DFT results

Hf4FeBi2 in I4/mcm
functional: r²SCAN
formation energy relative to the convex hull: 0.0 meV atom⁻¹
cohesive energy per atom: 5.23 eV atom⁻¹
density of states at the Fermi level: 0.58 per eV per atom
Sommerfeld parameter γ from the bare DOS at EF: 9.66 mJ/(mol K²)
mass density: 12.48 g cm⁻³
SOC-corrected formation energy: -0.261 eV atom⁻¹